compound  space group  theory  result
Mg₈Hg₇ZnO₁₆  C2/m  B3LYP  unit cell volume 874.9 Å³; number of formula units Z 2
Mg(IO₃)₂·H₂O  P2₁/c  r2SCAN0  unit cell volume (Z = 4) 654.2 Å³; volume per atom 13.63 Å³
Sb₄MnSe₈  R3̄m  SevenNet-l3i5 (machine-learned potential)  volume of the conventional unit cell (hexagonal axes, Z = 3) 1055 Å³
Sr₂Ca₂Zn₂BiAs₃  Cm  DFT (PBEsol)  unit cell volume (20 atoms) 514.2 Å³; volume per atom 25.71 Å³
MnZnCd₂In₃  C2/m  DFT (PBEsol)  cell volume (14 atoms) 296.2 Å³
monazite EuPO₄  -  optB88-vdW  unit cell volume 291.1 Å³; number of formula units Z 4; volume per atom 12.13 Å³
In₆GaP₇  R3  r2SCAN+rVV10  volume of the unit cell (hexagonal axes, 42 atoms) 1035 Å³
Hf₃Nb₂Ga₃Si  P6₃/mcm  DFT (r2SCAN)  conventional cell volume 315.4 Å³; number of formula units Z 2
WHfS₄  P6̄m2  HSE06+D3(BJ)  volume of the unit cell (6 atoms) 112.3 Å³; volume per atom 18.72 Å³
NaSmGeO₄  Pnma  DFT (r2SCAN)  unit cell volume 406.0 Å³; number of formula units Z 4
Cu₂CdIn₂Se₅  C222₁  DFT (r2SCAN)  unit cell volume (40 atoms) 1015 Å³
PbMgZnSe₃  P3m1  hybrid DFT (HSE06)  volume of the conventional unit cell (6 atoms) 173.3 Å³